DFT results

Calculations on Ga4N3P (space group Amm2) with r2SCAN0 yield a cell volume V of 211.7 Å³ and a number of atoms in the cell of 16.
Calculations on KRbLaBiSe4 (space group P2/m) with r2SCAN+D3(BJ)-ATM yield a cell volume V of 256.1 Å³ and a number of atoms in the cell of 8.
With DFT (PBE), we obtain for ordered Mg0.5Cd0.5Te (space group P3m1) a cell volume V of 283.6 Å³ and a number of atoms in the cell of 8.
Calculations on MoSnS4 (space group P-6m2) with optB88-vdW yield a cell volume V (6 atoms) of 123.5 Å³.
Calculations on AgCu2Sn (space group P-6m2) with DFT (PBEsol) yield a cell volume V of 69.41 Å³ and a number of atoms in the cell of 4.
With SevenNet-l3i5 (machine-learned potential), we obtain for MgCaZn3O5 (space group Imm2) a cell volume V of 266.8 Å³, a number of formula units Z of 2 and a volume per atom of 13.34 Å³.
Calculations on ZrSnS3 (space group Pnma) with r2SCAN meta-GGA yield a cell volume V of 499.6 Å³, a number of formula units Z of 4 and a volume per atom of 24.98 Å³.
Calculations on CsLuScCAs (space group P42mc) with PET-OMat-S (machine-learned potential) yield a cell volume V of 313.3 Å³ and a number of atoms in the cell of 10.
With optPBE-vdW, we obtain for Cd2Hg3STe4 (space group R3m) a cell volume V (hexagonal axes) of 1048 Å³ and a number of formula units Z of 3.
With AM05, we obtain for CuInSn (space group I4mm) a cell volume V of 120.9 Å³ and a number of atoms in the cell of 6.
Calculations on leucite (KAlSi2O6) (space group I41/a) with r2SCAN+rVV10 yield a cell volume V of 2306 Å³ and a number of formula units Z of 16.
Calculations on MgPb3Sn2S6 (space group P3m1) with PET-OMat-S (machine-learned potential) yield a cell volume V of 297.2 Å³, a number of formula units Z of 1 and a volume per atom of 24.76 Å³.
Calculations on β-tungsten with PET-OMat-S (machine-learned potential) yield a cell volume V of 131.4 Å³ and a number of atoms in the cell of 8.
Calculations on KCN (space group Pmmn) with DFT (PBEsol) yield a cell volume V (Z = 2) of 133.0 Å³.
Calculations on Os5ZnSi4 (space group P4/mmm) with r2SCAN meta-GGA yield a cell volume V (Z = 1) of 128.6 Å³ and a volume per atom of 12.86 Å³.
With r2SCAN meta-GGA, we obtain for HgSnSeTe (space group Ima2) a cell volume V (Z = 4) of 476.2 Å³ and a volume per atom of 29.76 Å³.
With r2SCAN meta-GGA, we obtain for RbCdZrF7 (space group Cmcm) a cell volume V of 645.2 Å³ and a number of atoms in the cell of 40.
With SOGGA, we obtain for Nb3Ta2W3 (space group Immm) a cell volume V of 266.6 Å³, a number of formula units Z of 2 and a volume per atom of 16.66 Å³.
Calculations on chrysoberyl (beryllium aluminate) with r2SCAN meta-GGA yield a cell volume V (Z = 4) of 227.4 Å³.
With r2SCAN meta-GGA, we obtain for Cr3Au7 (space group C2/m) (remark: not the ground state) a cell volume V (20 atoms) of 340.7 Å³.
With r2SCAN meta-GGA, we obtain for barium cyanamide (space group R-3m) a cell volume V (hexagonal axes, 12 atoms) of 245.3 Å³.
With r2SCAN meta-GGA, we obtain for Li2TeF6 (space group P312) a cell volume V (9 atoms) of 105.8 Å³.
With DFT-LDA, we obtain for Pb3C2Ge (space group P3m1) a cell volume V (12 atoms) of 267.7 Å³.
Calculations on LiY2O3 (space group Cmmm) with r2SCAN meta-GGA yield a cell volume V (24 atoms) of 302.6 Å³.